DFT results

cubic perovskite MgRbF3 (#221) by r²SCAN → band edge's slope at 300 K (conduction edge at a fixed lattice) -0.54 meV/K, band edge's zero point shift (conduction edge at a fixed lattice) -231 meV, band edge's shift at 300 K (conduction edge at a fixed lattice) -320 meV
pyroxene-type GaBiO3 by r²SCAN → band edge's slope at 300 K (conduction edge at a fixed lattice) -0.21 meV/K, band edge's zero point shift (conduction edge at a fixed lattice) -114 meV, band edge's shift at 300 K (conduction edge at a fixed lattice) -147 meV
Mg5CaS6 (#12) by r²SCAN → band edge's slope at 300 K (valence edge at a fixed lattice) 0.28 meV/K, band edge's zero point shift (valence edge at a fixed lattice) 122 meV, band edge's shift at 300 K (valence edge at a fixed lattice) 166 meV
beta-PbO (Pbcm) by r²SCAN → band edge's slope at 300 K (valence edge at a fixed lattice) 0.39 meV/K, band edge's zero point shift (valence edge at a fixed lattice) 204 meV, band edge's shift at 300 K (valence edge at a fixed lattice) 281 meV
ordered Mg0.25Cd0.75Te (#38) by r²SCAN → band edge's slope at 300 K (valence edge at a fixed lattice) 0.21 meV/K, band edge's zero point shift (valence edge at a fixed lattice) 27 meV, band edge's shift at 300 K (valence edge at a fixed lattice) 77 meV